{"formula": "FePt5 intermetallic", "sg": "P-62m", "xc": "r2SCAN meta-GGA", "number of electrons in occupied 3d states per Fe atom": 6.4, "DOS-weighted average of E − EF over occupied Fe 3d states [eV]": -3.91, "number of electrons in occupied 5d states per Pt atom": 9.0, "DOS-weighted average of E − EF over occupied Pt 5d states [eV]": -3.45}
{"formula": "SbH", "sg": "C2/m", "xc": "r2SCAN+rVV10", "number of electrons in occupied 5s states per Sb atom": 1.8, "centre of gravity of the occupied Sb 5s states with respect to the top of the valence band [eV]": -8.46, "number of electrons in occupied 5p states per Sb atom": 3.1, "centre of gravity of the occupied Sb 5p states with respect to the top of the valence band [eV]": -2.22, "number of electrons in occupied 1s states per H atom": 1.0, "centre of gravity of the occupied H 1s states with respect to the top of the valence band [eV]": -5.94}
{"formula": "B-type promethium oxide", "xc": "r2SCAN meta-GGA", "number of electrons in occupied 5d states per Pm atom": 1.2, "centre of gravity of the occupied Pm 5d states with respect to the top of the valence band [eV]": -1.95, "number of electrons in occupied 2p states per O atom": 4.9, "centre of gravity of the occupied O 2p states with respect to the top of the valence band [eV]": -1.34}
{"formula": "Mg2Ag2Zn5Al intermetallic", "sg": "P4/mbm", "xc": "r2SCAN meta-GGA", "number of electrons in occupied 4d states per Ag atom": 9.8, "DOS-weighted average of E − EF over occupied Ag 4d states [eV]": -5.92, "number of electrons in occupied 3d states per Zn atom": 10, "DOS-weighted average of E − EF over occupied Zn 3d states [eV]": -7.68, "number of electrons in occupied 3p states per Al atom": 3.3, "DOS-weighted average of E − EF over occupied Al 3p states [eV]": -3.59}